Calculated properties

zinc-blende AlAs in F-43m, Te on As's site next to Te on As's site by DFT-HSE06 -> μ_spin(q = +2) 0 μ_B
beta-silicon nitride in P6₃/m, #176, C_Si–Va_Si center by DFT-HSE06 (remark: C_Si–v_Si can rearrange into a lower defect; another spin is within 0.1 eV) -> μ_spin(q = 0) 2 μ_B
hexagonal lanthana, F_O–Va_O center by DFT-HSE06 -> μ_spin(q = +3) 0 μ_B, μ_spin(q = +2) 1 μ_B, μ_spin(q = +1) 0 μ_B
zinc(II) selenide, Va_Zn by DFT-HSE06 -> μ_spin(q = 0) 0 μ_B, μ_spin(q = -1) 1 μ_B, μ_spin(q = -2) 0 μ_B
indium(III) phosphide, S_P–Se_P center by DFT-HSE06 -> μ_spin(q = +2) 0 μ_B
4H-silicon carbide, Ge_Si–Va_Si center by DFT-HSE06 (remark: Ge_Si–v_Si can rearrange into a lower defect) -> μ_spin(q = -1) 3 μ_B, μ_spin(q = -3) 1 μ_B
gallium(III) arsenide, C_As–Ga_As center by DFT-HSE06 (remark: another spin is within 0.1 eV) -> μ_spin(q = +1) 0 μ_B
gallium(III) nitride, Hᵢ by DFT-HSE06 -> μ_spin(q = +1) 0 μ_B, μ_spin(q = -1) 0 μ_B
beta-gallium(III) oxide, N_O–Hᵢ center by DFT-HSE06 -> μ_spin(q = +3) 1 μ_B, μ_spin(q = +2) 0 μ_B, μ_spin(q = 0) 0 μ_B
hafnon (hafnium orthosilicate), Al_Si–Y_Hf center by DFT-HSE06 (remark: the host may rearrange around Al_Si–Y_Hf(+1)) -> μ_spin(q = +1) 1 μ_B
hexagonal germania, Hf_Ge–Y_Ge center by DFT-HSE06 (remark: Hf_Ge–Y_Ge(0) is lower with its parts further apart) -> μ_spin(q = 0) 1 μ_B
monoclinic hafnia in P2₁/c, #14, La_Hf by DFT-HSE06 (remark: the host may rearrange around La_Hf(+1)) -> μ_spin(q = +1) 2 μ_B
ZrSiO4 in I41/amd, F on O's site next to a vacancy of Si by DFT-HSE06 (remark: F_O–v_Si can rearrange into a lower defect) -> μ_spin(q = 0) 1 μ_B, μ_spin(q = -3) 0 μ_B
zinc blende SiGe, Ga_Si–P_Si center, long-range-ordered alloy by DFT-HSE06 (remark: Ga_Si–P_Si(0) can rearrange into a lower defect) -> μ_spin(q = 0) 0 μ_B
cubic yttria, Si_Y–Oᵢ center by DFT-HSE06 -> μ_spin(q = +1) 0 μ_B, μ_spin(q = -1) 0 μ_B, μ_spin(q = -3) 0 μ_B
IGZO in P2/m, #10, Va_Zn–Hᵢ center, long-range-ordered alloy by DFT-HSE06 (remark: the host may rearrange around v_Zn–H_i(+2); a lower state of v_Zn–H_i(+2) may be missing) -> μ_spin(q = +2) 1 μ_B